Calculations on SrY₉Ga₂S₈ in P2/m with PBEsol yield a volume of the conventional unit cell of 869.6 Å³ and a number of atoms in the cell of 40.

With r2SCAN+rVV10, we obtain for GeAsSe in Amm2 a volume of the unit cell (12 atoms) of 311.9 Å³.

With r²SCAN, we obtain for Y₃Ir₂Si₃ in Cmcm a volume of the unit cell (32 atoms) of 609.0 Å³ and a volume per atom of 19.03 Å³.

With HSE06, we obtain for kesterite AgCuZnSnSe₄ a cell volume (Z = 2) of 400.3 Å³.

With PET-MAD-S 1.6 (machine-learned potential), we obtain for Cd₂C in Fm3̄m a unit cell volume of 198.1 Å³ and a number of formula units Z of 4.

Calculations on ordered Cs₀.₅Na₀.₅Au in P4/mmm with SevenNet-l3i5 (machine-learned potential) yield a cell volume V of 125.3 Å³ and a number of atoms in the cell of 4.

With PBE, we obtain for L12 AgAu₃ a volume of the unit cell (4 atoms) of 72.13 Å³.

Calculations on SrAlSbO₄ in Pnma with r²SCAN yield a unit cell volume of 413.3 Å³ and a number of formula units Z of 4.

With optB88-vdW, we obtain for CdHg₃SeTe₃ in R3m a cell volume V (hexagonal axes) of 856.9 Å³ and a number of formula units Z of 3.

With r2SCAN+D3(BJ), we obtain for Hf₃S₂Se₂Te₂ in C2/m a volume of the unit cell (Z = 2) of 474.4 Å³.

With PET-MAD-S 1.6 (machine-learned potential), we obtain for Ga₄AlSb₅ in Cm a cell volume of 580.6 Å³ and a number of formula units Z of 2.

Calculations on CsNaCd₈Sb₆ in Pmmm with MACE-MPA-0 (machine-learned potential) yield a volume of the conventional unit cell (16 atoms) of 513.5 Å³.